DFT results

At the r²SCAN level, MgAuO2 (Cmmm) shows a mean Bader charge (Mg) of 1.76 e, a mean Bader charge (Au) of 0.74 e and a mean Bader charge (O) of -1.25 e.
According to r²SCAN, GaSr2Ge6 (C2/m, no. 12) has a mean Bader charge (Sr) of 1.36 e, a mean Bader charge (Ga) of 0.13 e and a mean Bader charge (Ge) of -0.47 e.
According to r2SCAN+U+rVV10, Mn5O9F (P1, no. 1) has a mean Bader charge (Mn) of 1.97 e, a mean Bader charge (O) of -1.01 e and a mean Bader charge (F) of -0.71 e.
At the r²SCAN level, Sn4Mn4Sm3 (Immm, no. 71) shows a mean Bader charge (Sm) of 1.42 e, a mean Bader charge (Mn) of 0.23 e and a mean Bader charge (Sn) of -1.29 e.
At the r²SCAN level, CuPdYLa (F-43m, no. 216) shows a mean Bader charge (La) of 1.29 e, a mean Bader charge (Y) of 1.57 e, a mean Bader charge (Pd) of -1.70 e and a mean Bader charge (Cu) of -1.16 e.
At the r²SCAN level, ThCr2Si2-type Co2BaAs2 shows a mean Bader charge (Ba) of 1.30 e, a mean Bader charge (Co) of 0.14 e and a mean Bader charge (As) of -0.79 e.
According to r²SCAN, Bi2ZnTi9 (P4/mmm, no. 123) has a mean Bader charge (Ti) of 0.53 e, a mean Bader charge (Zn) of -1.57 e and a mean Bader charge (Bi) of -1.62 e.
According to r²SCAN, Cr7Mo (R-3m, no. 166) has a mean Bader charge (Mo) of -0.45 e and a mean Bader charge (Cr) of 0.06 e.
According to r²SCAN, SnMoTi (I4/mmm, no. 139) has a mean Bader charge (Ti) of 1.11 e, a mean Bader charge (Mo) of -0.56 e and a mean Bader charge (Sn) of -0.55 e.
According to r²SCAN, GaFeDy3Se7 (P63, no. 173) has a mean Bader charge (Dy) of 1.91 e, a mean Bader charge (Fe) of 0.95 e, a mean Bader charge (Ga) of 1.09 e and a mean Bader charge (Se) of -1.11 e.
At the r²SCAN level, Zn3Cu7Ca2 (P2/m, no. 10) shows a mean Bader charge (Ca) of 1.38 e, a mean Bader charge (Cu) of -0.35 e and a mean Bader charge (Zn) of -0.11 e.
According to r²SCAN, AlRhCrTi (F-43m, no. 216) has a mean Bader charge (Ti) of 1.30 e, a mean Bader charge (Cr) of -0.12 e, a mean Bader charge (Rh) of -2.53 e and a mean Bader charge (Al) of 1.35 e.
According to r²SCAN, Sc2Mn3Co (C2/m) has a mean Bader charge (Sc) of 1.43 e, a mean Bader charge (Mn) of -0.53 e and a mean Bader charge (Co) of -1.26 e.
According to r²SCAN, Pd2Mg5Ca (Immm, no. 71) has a mean Bader charge (Ca) of 1.40 e, a mean Bader charge (Mg) of 1.18 e and a mean Bader charge (Pd) of -3.64 e.
According to r2SCAN+rVV10, Nb2CuSe4 (P3m1, no. 156) has a mean Bader charge (Cu) of 0.42 e, a mean Bader charge (Nb) of 1.43 e and a mean Bader charge (Se) of -0.82 e.
According to r²SCAN, alpha-Cd3P2 (P42/nmc, no. 137) has a mean Bader charge (Cd) of 0.64 e and a mean Bader charge (P) of -0.96 e.
According to r2SCAN+U+rVV10, MoFr2Br6 (Fm-3m, no. 225) has a mean Bader charge (Fr) of 0.86 e, a mean Bader charge (Mo) of 1.73 e and a mean Bader charge (Br) of -0.58 e.
At the r²SCAN level, AgBO2 (C2/m) shows a mean Bader charge (Ag) of 0.65 e, a mean Bader charge (B) of 2.42 e and a mean Bader charge (O) of -1.53 e.
According to r²SCAN, Rh3Ir2Pd (P4/mmm) has a mean Bader charge (Rh) of 0.08 e, a mean Bader charge (Ir) of -0.08 e and a mean Bader charge (Pd) of -0.09 e.
At the r²SCAN level, Ta3VIr4 (P2/m) shows a mean Bader charge (Ta) of 1.35 e, a mean Bader charge (V) of 1.08 e and a mean Bader charge (Ir) of -1.29 e.
At the r2SCAN+U level, sidorenkite (Na3MnCO7P) shows a mean Bader charge (Na) of 0.89 e, a mean Bader charge (Mn) of 1.57 e, a mean Bader charge (C) of 2.33 e, a mean Bader charge (P) of 3.86 e and a mean Bader charge (O) of -1.49 e.
At the r2SCAN+U level, Ti2MnSbO8 (Cmmm, no. 65) shows a mean Bader charge (Mn) of 1.91 e, a mean Bader charge (Ti) of 2.41 e, a mean Bader charge (Sb) of 3.10 e and a mean Bader charge (O) of -1.23 e.
At the r²SCAN level, Ga3Al (I4/mmm) shows a mean Bader charge (Ga) of -0.23 e and a mean Bader charge (Al) of 0.68 e.
According to r²SCAN, Co2MgLa5 (Immm, no. 71) has a mean Bader charge (La) of 0.76 e, a mean Bader charge (Mg) of -0.68 e and a mean Bader charge (Co) of -1.56 e.
At the r²SCAN level, YbRhGe (Pnma) shows a mean Bader charge (Yb) of 1.40 e, a mean Bader charge (Rh) of -0.99 e and a mean Bader charge (Ge) of -0.41 e.
At the r²SCAN level, Ga12FeU4 (Im-3m, no. 229) shows a mean Bader charge (U) of 1.24 e, a mean Bader charge (Fe) of -0.06 e and a mean Bader charge (Ga) of -0.41 e.
According to r2SCAN+U, MoNaK2F6 (Fm-3m, no. 225) has a mean Bader charge (K) of 0.91 e, a mean Bader charge (Na) of 0.90 e, a mean Bader charge (Mo) of 2.13 e and a mean Bader charge (F) of -0.81 e.
At the r²SCAN level, Mg2Si (P4/nmm) shows a mean Bader charge (Mg) of 1.53 e and a mean Bader charge (Si) of -3.07 e.
At the r²SCAN level, Sn2ZnAu (R3m, no. 160) shows a mean Bader charge (Au) of -0.90 e, a mean Bader charge (Zn) of 0.22 e and a mean Bader charge (Sn) of 0.34 e.
At the r²SCAN level, InBa3Si (C2/m, no. 12) shows a mean Bader charge (Ba) of 0.96 e, a mean Bader charge (In) of -1.60 e and a mean Bader charge (Si) of -1.18 e.
According to r2SCAN+rVV10, SbNSe (P21/c, no. 14) has a mean Bader charge (Sb) of 0.65 e, a mean Bader charge (N) of -0.01 e and a mean Bader charge (Se) of -0.64 e.
At the r²SCAN level, Ga3YSr (Cmcm, no. 63) shows a mean Bader charge (Sr) of 1.35 e, a mean Bader charge (Y) of 1.60 e and a mean Bader charge (Ga) of -0.99 e.